Simulation summary

Task: estimate the LDA result for orthorhombic IrPd (space group Fddd, No. 70).
Answer: unit-cell volume (16 atoms) 220.7 Å³

Q: What does r²SCAN give for orthorhombic Zn₃AlSbTe₃ (space group Pmn2₁, No. 31)?
A: The unit-cell volume (16 atoms) is 460.6 Å³.

Task: estimate the PBEsol result for orthorhombic Ti₂TaGe₆ (space group C222, No. 21).
Answer: cell volume V (18 atoms) 280.0 Å³ and volume per atom 15.55 Å³

Q: What does PET-OMAD-S (machine-learned potential) give for cubic Nb₃W₅ (space group Im3̄m, No. 229)?
A: The cell volume is 260.9 Å³ and the number of formula units Z is 2.

Task: estimate the r²SCAN result for CaLa3Ni4O12 (space group Im-3).
Answer: cell volume 437.6 Å³, number of atoms in the cell 40 and volume per atom 10.94 Å³

Q: What does r2SCAN+rVV10 give for hexagonal ZrBeSi (space group P6̄m2, No. 187)?
A: The unit cell volume (Z = 1) is 43.44 Å³.

Q: What does PBE give for rhombohedral CoAlNi₂ (space group R3m, No. 160)?
A: The cell volume (hexagonal axes, 12 atoms) is 139.6 Å³.

Q: What does PBE give for h-BN-type MgO?
A: The volume of the unit cell (4 atoms) is 45.32 Å³.

Task: estimate the SevenNet-0 (machine-learned potential) result for orthorhombic Ir₂PdLi₃ (space group Cmmm, No. 65).
Answer: conventional cell volume (12 atoms) 157.7 Å³

Task: estimate the MACE-MPA-0 (machine-learned potential) result for monoclinic La₃GaO (space group C2/m, No. 12).
Answer: volume of the conventional unit cell (Z = 4) 587.7 Å³

Q: What does PBEsol give for Hf2AgAuCu8 (space group P-4m2)?
A: The cell volume V is 161.3 Å³, the number of formula units Z is 1 and the volume per atom is 13.44 Å³.

Q: What does r2SCAN+rVV10 give for monoclinic CaHPO₃·H₂O (space group P2₁/c, No. 14)?
A: The unit cell volume is 373.0 Å³ and the number of formula units Z is 4.

Q: What does r²SCAN give for rhombohedral La₇Cu₆RhO₂₁ (space group R3̄, No. 148)?
A: The unit cell volume (hexagonal axes) is 2453 Å³, the number of formula units Z is 6 and the volume per atom is 11.68 Å³.

Task: estimate the r²SCAN result for orthorhombic BaAcAl₆ (space group Pmma, No. 51).
Answer: unit cell volume 402.7 Å³, number of formula units Z 2 and volume per atom 25.17 Å³

Q: What does SevenNet-0 (machine-learned potential) give for LaLuAl2O6 (space group P4/mmm)?
A: The unit-cell volume is 104.9 Å³, the number of formula units Z is 1 and the volume per atom is 10.49 Å³.

Task: estimate the PW91 result for monoclinic TaAs₂ (space group C2/m, No. 12).
Answer: cell volume (12 atoms) 221.2 Å³ and volume per atom 18.43 Å³

Q: What does rigid-ion Morse (force field) give for orthorhombic Li₂SiO₃ (space group Cmc2₁, No. 36)?
A: The conventional cell volume is 240.3 Å³, the number of formula units Z is 4 and the volume per atom is 10.01 Å³.

Q: What does r2SCAN+D4 give for tetragonal Tl₄PbTe₃ (space group I4/mcm, No. 140)?
A: The unit-cell volume (Z = 4) is 1051 Å³.

Task: estimate the r²SCAN result for trigonal ordered Zn₀.₈₇₅Hg₀.₁₂₅Se₀.₈₇₅Te₀.₁₂₅ (space group P3m1, No. 156).
Answer: unit cell volume (16 atoms) 388.0 Å³ and volume per atom 24.25 Å³

Task: estimate the HSE06 result for CoRh3Sn8 (space group P422).
Answer: volume of the unit cell (12 atoms) 228.2 Å³ and volume per atom 19.02 Å³

Task: estimate the PBEsol result for SiC (space group P3m1).
Answer: cell volume V 87.34 Å³ and number of formula units Z 4

Task: estimate the PET-OMAD-S (machine-learned potential) result for Ba2MgB2O6 (space group R-3m).
Answer: conventional cell volume (hexagonal axes) 405.4 Å³, number of formula units Z 3 and volume per atom 12.28 Å³

Task: estimate the HSE06+D3 result for Ag2CdGeO4 (space group Pmn21).
Answer: unit cell volume 234.4 Å³ and number of atoms in the cell 16

Task: estimate the PBEsol result for β-W-type Nb₃In.
Answer: conventional cell volume 145.7 Å³, number of formula units Z 2 and volume per atom 18.22 Å³

Task: estimate the r²SCAN result for tetragonal ordered InAs₀.₅P₀.₅ (space group P4/mmm, No. 123).
Answer: unit cell volume (4 atoms) 87.66 Å³

Task: estimate the PBE+U result for orthorhombic Gd₃Zn₄Ge₄ (space group Immm, No. 71).
Answer: volume of the unit cell 437.8 Å³ and number of atoms in the cell 22

Task: estimate the r2SCAN+rVV10 result for AgRh4Te8 (space group F-43m).
Answer: volume of the conventional unit cell 1367 Å³ and number of atoms in the cell 52

Q: What does PBEsol give for cubic ZrO₂?
A: The conventional cell volume is 129.6 Å³, the number of atoms in the cell is 12 and the volume per atom is 10.80 Å³.

Task: estimate the HSE06 result for Ca2Mn2VO8 (space group C2).
Answer: unit cell volume 301.5 Å³, number of atoms in the cell 26 and volume per atom 11.59 Å³

Q: What does PBEsol give for tetragonal Hf₂Ir₂Co₂InGa (space group P4̄m2, No. 115)?
A: The volume of the conventional unit cell is 122.0 Å³ and the number of formula units Z is 1.

Q: What does PBEsol give for Ta5W2 (space group R-3m)?
A: The conventional cell volume (hexagonal axes) is 356.9 Å³, the number of formula units Z is 3 and the volume per atom is 16.99 Å³.

Task: estimate the LDA result for monoclinic Na₄GeO₃ (space group Cc, No. 9).
Answer: volume of the conventional unit cell 458.9 Å³ and number of formula units Z 4